## film of tetragonal TiAl₃(001) on rhombohedral YOF(0001)
r2SCAN+rVV10 results
remark: this method failed a lab check: work of separation
work of interfacial separation: 0.582 J/m^2

## film of tetragonal PbTiO₃(100) on tetragonal ZrO₂(001)
r2SCAN+rVV10 results
work of interfacial separation: 1.60 J/m^2
shortest nearest-neighbor distance across the interface: 1.92 Å
interface dipole potential: -0.763 eV